First-principles data

Ba2 In1 Si3 Zn4 (space group P-4m2)
functional: r²SCAN
unit cell volume: 216.0 Å³
number of atoms in the cell: 10

Cr1 Na2 O6 Os1 (space group Fm-3m)
functional: r²SCAN
unit cell volume: 431.6 Å³
number of atoms in the cell: 40

Al1 Mg1 Sb1 Te1 (space group Cm)
functional: PET-OMat-S+D3(BJ) (machine-learned potential)
unit cell volume (Z = 2): 247.6 Å³

Ca2SmNi2 (space group C2/m)
functional: r²SCAN
unit cell volume: 508.8 Å³
number of formula units Z: 4

Cu2CoSnS4 (space group I-42m)
functional: B3LYP
unit cell volume (16 atoms): 334.7 Å³

half-Heusler NaZnAs
functional: LAK
unit cell volume: 251.6 Å³
number of formula units Z: 4

N3 Ti1 Zr2 (space group P-3m1)
functional: SevenNet-l3i5 (machine-learned potential)
unit cell volume: 68.38 Å³
number of formula units Z: 1

Cu1 Ni5 (space group P4/mmm)
functional: SevenNet-l3i5 (machine-learned potential)
unit cell volume (Z = 1): 65.44 Å³

Ca4ZnO5 (space group I4/m)
functional: r²SCAN
unit cell volume: 258.8 Å³
number of formula units Z: 2

rutile CrO2 (space group P42/mnm)
functional: GGA-PBEsol
unit cell volume: 55.81 Å³
number of formula units Z: 2
volume per atom: 9.302 Å³

Na9Sn4 (space group Cmcm)
functional: r²SCAN
unit cell volume (Z = 4): 1454 Å³

C2H10N2O5 (space group P21212)
functional: SevenNet-0+D3(BJ) (machine-learned potential)
unit cell volume (38 atoms): 306.7 Å³

Rh4Ni2In2BC (space group I4/mmm)
functional: GGA-PBEsol
unit cell volume: 256.8 Å³
number of formula units Z: 2
volume per atom: 12.84 Å³

Mn1 O5 P1 Zn1 (space group C2/c)
functional: PBE+U
unit cell volume: 377.9 Å³
number of atoms in the cell: 32
volume per atom: 11.81 Å³

As1 Ga1 In2 P2 (space group P3m1)
functional: GGA-PBE
unit cell volume (Z = 1): 153.1 Å³

Y4Sn2C (space group I4/mmm)
functional: r²SCAN
unit cell volume (Z = 2): 365.8 Å³
volume per atom: 26.13 Å³

Ga2AlNBi2 (space group I-4m2)
functional: GGA-PBE
unit cell volume: 295.2 Å³
number of atoms in the cell: 12
volume per atom: 24.60 Å³

Au1 Br1 Cs2 (space group R-3m)
functional: vdW-DF2
unit cell volume (hexagonal axes, 12 atoms): 618.5 Å³
volume per atom: 51.54 Å³

HfRu8Si7 (space group P4/mmm)
functional: r²SCAN
unit cell volume: 206.4 Å³
number of formula units Z: 1
volume per atom: 12.90 Å³

GeN (space group P-1)
functional: r²SCAN
unit cell volume: 1095 Å³
number of atoms in the cell: 80

Li5Co2S4Br (space group Imm2)
functional: GGA-PBEsol
unit cell volume (24 atoms): 387.9 Å³

Cu1 Pt1 W1 (space group I4mm)
functional: vdW-DF3-opt1
unit cell volume (Z = 2): 84.22 Å³

chromium gallium carbide (space group P63/mmc)
functional: BEEF-vdW
unit cell volume: 90.88 Å³
number of atoms in the cell: 8
volume per atom: 11.36 Å³

rock-salt PbSe (space group Fm-3m)
functional: vdW-DF3-opt2
unit cell volume: 232.9 Å³
number of atoms in the cell: 8

BaUN2 (space group P63/mmc)
functional: GGA-PBE
unit cell volume (Z = 2): 142.9 Å³

orthorhombic lanthanum manganite
functional: HSE
unit cell volume: 246.4 Å³
number of formula units Z: 4

Sc6AlGaO (space group P42/mmc)
functional: GGA-PBEsol
unit cell volume (18 atoms): 329.6 Å³

Au1 Pd2 V1 (space group Cmcm)
functional: HSE
remark: not the ground state; doubtful
unit cell volume: 250.6 Å³
number of formula units Z: 4

Al1 In1 Sb2 (space group Cm)
functional: GGA-PBE
unit cell volume: 206.5 Å³
number of formula units Z: 2
volume per atom: 25.81 Å³

Mn3 Pd5 Pt2 (space group P4/mmm)
functional: PET-OMat-S (machine-learned potential)
unit cell volume: 150.8 Å³
number of atoms in the cell: 10

Li2 P2 V1 (space group P-3m1)
functional: r²SCAN
unit cell volume (5 atoms): 73.95 Å³
volume per atom: 14.79 Å³

Al1 Ni1 Ru1 Ti1 (space group P4mm)
functional: r²SCAN
unit cell volume (Z = 1): 53.22 Å³